{"formula": "FrCdICl2", "sg": "P4/mmm", "xc": "hybrid DFT (HSE06)", "harmonic mean of the directional hole effective masses [m0]": 0.725}
{"formula": "AcIn3", "sg": "P6_3/mmc", "case": "(10-12) facet", "xc": "r2SCAN+rVV10", "γ_surf [J/m2]": 0.98}
{"formula": "Sn2SbTe", "sg": "I4_1/amd", "xc": "r2SCAN+rVV10", "computed band gap [eV]": 0.00}
{"formula": "Ni2In-type CaF2", "sg": "P6_3/mmc", "xc": "DFT (r2SCAN)", "electron density-of-states effective mass [m0]": 0.68, "CB effective density of states at 300 K [cm^-3]": 1.4e+19, "energy separation to the next conduction band [eV]": 1.14, "hole effective mass [m0]": 2.6, "valence-band density-of-states effective mass [m0]": 4.0, "valence band effective density of states Nv at 300 K [cm^-3]": 2e+20}